DFT results

Task: estimate the rev-vdW-DF2 result for AuGaP2Se6 (P-31c).
Answer: conventional cell volume (20 atoms) 469.1 Å³

Q: What does SevenNet-0 (machine-learned potential) give for Rh2O3(II)-type indium oxide?
A: The conventional cell volume is 257.2 Å³, the number of formula units Z is 4 and the volume per atom is 12.86 Å³.

Task: estimate the DFT-LDA result for zinc telluride (P63/mmc).
Answer: conventional cell volume 90.18 Å³ and number of atoms in the cell 4

Task: estimate the GGA-PBE result for GeGaInSe4 (I-4m2).
Answer: conventional cell volume (14 atoms) 345.3 Å³

Task: estimate the GGA-PBEsol result for Pd3Co3GeSi2 (P-6).
Answer: conventional cell volume (9 atoms) 113.5 Å³

Q: What does r²SCAN+rVV10 give for Pb5CdBr12 (C2/m)?
A: The conventional cell volume is 1225 Å³ and the number of formula units Z is 2.

Q: What does GGA-PBE give for C40 VGe2 (P6422)?
A: The conventional cell volume (9 atoms) is 133.6 Å³.

Task: estimate the GGA-PBEsol result for Ag5Al (P4/mmm).
Answer: conventional cell volume (6 atoms) 98.46 Å³

Q: What does MACE-MPA-0 (machine-learned potential) give for Bi2Sb6Te9S3 (Pm)?
A: The conventional cell volume is 718.2 Å³ and the number of formula units Z is 1.

Q: What does DFT-LDA give for AgCu6Ge (P-6m2)?
A: The conventional cell volume (Z = 1) is 96.64 Å³.

Task: estimate the r²SCAN+rVV10 result for Pd3Bi2Se2 (C2/m).
Answer: conventional cell volume (28 atoms) 610.1 Å³

Q: What does SevenNet-l3i5 (machine-learned potential) give for TiCu3Ni2 (R3m)?
A: The conventional cell volume (hexagonal axes, 18 atoms) is 222.9 Å³.

Task: estimate the SCAN result for Be3HgTe4 (P-43m).
Answer: conventional cell volume (8 atoms) 200.9 Å³

Q: What does r²SCAN0 give for YAlB2O6 (C2/c)?
A: The conventional cell volume (40 atoms) is 338.8 Å³.

Task: estimate the r²SCAN result for TaNbRu6 (P4/mmm).
Answer: conventional cell volume (8 atoms) 116.1 Å³

Task: estimate the r²SCAN result for Sc3Pd2In (P4/mmm).
Answer: conventional cell volume 116.6 Å³ and number of atoms in the cell 6

Q: What does r²SCAN give for NbV5C3 (C2/m)?
A: The conventional cell volume (36 atoms) is 418.0 Å³ and the volume per atom is 11.61 Å³.

Q: What does GGA-PBE give for KBaSb (Pnma)?
A: The conventional cell volume (Z = 4) is 525.1 Å³ and the volume per atom is 43.76 Å³.

Q: What does r²SCAN give for half-Heusler TiPtGe?
A: The conventional cell volume (12 atoms) is 210.4 Å³.

Q: What does HSE give for Ca2SnS3O (Pmc21)?
A: The conventional cell volume (14 atoms) is 285.4 Å³.

Q: What does r²SCAN+rVV10 give for Bi2S6O21 (P-1)?
A: The conventional cell volume (Z = 2) is 755.7 Å³ and the volume per atom is 13.03 Å³.

Q: What does PET-OMAD-S (machine-learned potential) give for Zr2Ta2Cu (I4/mmm)?
A: The conventional cell volume is 181.8 Å³, the number of formula units Z is 2 and the volume per atom is 18.18 Å³.

Q: What does r²SCAN give for rocksalt titanium nitride?
A: The conventional cell volume is 76.21 Å³, the number of atoms in the cell is 8 and the volume per atom is 9.527 Å³.

Q: What does GGA-PBE give for copper dialuminide (P-3m1)?
A: The conventional cell volume (Z = 1) is 44.17 Å³.